First-principles data

Within r2SCAN+rVV10, a VNi3 (101)/KSmS2 (10-14) junction (remark: this method failed a lab check: work of separation) is found to have a work of separation of 1.82 J/m². a GeSb2Te4 (0001)/MgAl2Se4 (0001) junction was studied in r2SCAN+rVV10, where its work of separation equals 0.20 J/m², its shortest distance across equals 3.71 Å and its interface dipole equals 0.10 eV. Within r2SCAN+rVV10, P6/mmm LaGa2(10-11) on P63/mmc Mg(10-10), fit 3 is found to have a work of separation of 1.44 J/m², a shortest distance across of 2.62 Å and a contact potential of 0.0330 eV. Within r2SCAN+rVV10, a CuBr (110)/CaF2 (110) junction is found to have a work of separation of 0.280 J/m², a shortest distance across of 2.08 Å and an interface dipole of 1.60 eV. Within r2SCAN+rVV10, a Na2Se (111)/cubic ZrO2 (111) junction is found to have a work of separation of 0.308 J/m², a shortest distance across of 2.45 Å and an interface dipole of -0.374 eV. a Sb2Te3 (0001)/rhombohedral Al2O3 (0001) junction was studied in r2SCAN+rVV10, where its work of separation equals 0.42 J/m², its shortest distance across equals 3.00 Å and its interface dipole equals -0.72 eV. a BaF2 (110)/FeSi (110) junction was studied in r2SCAN+rVV10, where its work of separation equals 0.74 J/m², its shortest distance across equals 1.77 Å and its interface dipole equals -2.69 eV. a Pt2Si (101)/Co2Si (001) junction was studied in r2SCAN+rVV10, where its work of separation equals 3.37 J/m², its shortest distance across equals 2.31 Å and its contact potential equals 0.29 eV. Within r2SCAN+rVV10, Sn(100) on MoO2(−101) (tugarinovite structure) is found to have a work of separation of 0.61 J/m², a work of adhesion (at most twice the metal's surface energy) of 0.61 J/m², a contact angle of 89 degrees and a spacing of 2.31 Å. Within r2SCAN+rVV10, a t-HfO2 (001)/BaO (100) junction is found to have a work of separation of 0.377 J/m², a shortest distance across of 2.89 Å and an interface dipole of 0.553 eV. a CoSi2 (111)/KI (100) junction was studied in r2SCAN+rVV10 (remark: this method failed a lab check: work of separation), where its work of separation equals 0.31 J/m². Within r2SCAN+rVV10, an Yb (111)/Cu (111) junction, coincidence cell 2 is found to have a work of separation of 2.56 J/m², a shortest distance across of 2.65 Å and a contact potential of -2.10 eV. Pm-3m ZrRu(100) on Fd-3m Bi2Ru2O7(100) was studied in r2SCAN+rVV10, where its work of separation equals 4.87 J/m² and its shortest distance across equals 1.97 Å. SnO2 (110) with an Ir (001) overlayer was studied in r2SCAN+rVV10 (remark: this method failed a lab check: a work of adhesion's change between two substrates), where its work of separation equals 2.03 J/m², its work of adhesion (at most twice the metal's surface energy) equals 2.03 J/m² and its contact angle equals 115 degrees. Within r2SCAN+rVV10, a CaO2 (001)/PbClF (001) junction is found to have a work of separation of 0.29 J/m², a shortest distance across of 2.84 Å and an interface dipole of -0.17 eV. a Ga2AsP (100) [zincblende (110)]/Nd2O2Te (101) junction was studied in r2SCAN+rVV10, where its work of separation equals 0.55 J/m², its shortest distance across equals 2.68 Å and its interface dipole equals 1.52 eV. a Bi (01-12)/PbS (100) junction was studied in r2SCAN+rVV10 (remark: this method failed a lab check: work of separation), where its work of separation equals 0.48 J/m². Within r2SCAN+rVV10, Pm-3m LiTl(110) on I4/mcm V5Si3(101) is found to have a work of separation of 1.91 J/m², a shortest distance across of 2.61 Å and a contact potential of -0.669 eV. a LiF (100)/GaAs (100) junction was studied in r2SCAN+rVV10, where its work of separation equals 0.344 J/m², its shortest distance across equals 2.24 Å and its interface dipole equals -1.42 eV. Within r2SCAN+rVV10, Fm-3m SrF2(111) on Fm-3m PbS(111) is found to have a work of separation of 0.300 J/m², a shortest distance across of 3.04 Å and an interface dipole of -0.191 eV. Within r2SCAN+rVV10, ThO2 (110) with a V (110) overlayer (remark: this method failed a lab check: a work of adhesion's change between two substrates) is found to have a work of separation of 1.82 J/m², a work of adhesion (at most twice the metal's surface energy) of 1.82 J/m² and a contact angle of 112 degrees. Within r2SCAN+rVV10, P63/mmc WSe2(0001) on P-3m1 Mg3Sb2(0001) is found to have a work of separation of 0.407 J/m², a shortest distance across of 2.88 Å and an interface dipole of 0.760 eV. a CuSe2 (010)/SnO2 (101) junction was studied in r2SCAN+rVV10 (remark: this method failed a lab check: work of separation), where its work of separation equals 0.491 J/m². a Bi12GeO20 (110)/Dy2O3 (110) junction was studied in r2SCAN+rVV10, where its work of separation equals 1.27 J/m², its shortest distance across equals 2.18 Å and its interface dipole equals 0.938 eV. a LaNi2 (111)/PrB6 (111) junction was studied in r2SCAN+rVV10, where its work of separation equals 2.17 J/m², its shortest distance across equals 2.02 Å and its contact potential equals -0.87 eV. Within r2SCAN+rVV10, an YPtSb (100)/Mg3NF3 (100) junction is found to have a work of separation of 0.85 J/m², a shortest distance across of 2.13 Å and an interface dipole of 1.02 eV. tetragonal zirconia-type ZrO2 (001) with a NiAl (110) overlayer was studied in r2SCAN+rVV10 (remark: this method failed a lab check: a work of adhesion's change between two substrates), where its work of separation equals 0.91 J/m², its work of adhesion (at most twice the metal's surface energy) equals 0.91 J/m² and its contact angle equals 123 degrees. Within r2SCAN+rVV10, a NiMnSb (111)/hexagonal Co (0001) junction is found to have a work of separation of 3.40 J/m², a shortest distance across of 2.49 Å and a contact potential of -1.72 eV. a ZnO (10-10)/NdNbO4 (110) junction was studied in r2SCAN+rVV10, where its work of separation equals 1.46 J/m², its shortest distance across equals 1.95 Å and its interface dipole equals 1.88 eV. F-43m ScAuSn(110) on R-3m RbLuO2(10-11), fit 2 was studied in r2SCAN+rVV10, where its work of separation equals 1.41 J/m², its shortest distance across equals 1.96 Å and its interface dipole equals 4.83 eV. Within r2SCAN+rVV10, a HfSiS (001)/RuO2 (110) junction is found to have a work of separation of 0.75 J/m², a shortest distance across of 1.65 Å and a contact potential of -0.74 eV. a CaO (100)/CaO2 (001) junction was studied in r2SCAN+rVV10, where its work of separation equals 0.989 J/m², its shortest distance across equals 2.31 Å and its interface dipole equals -0.953 eV.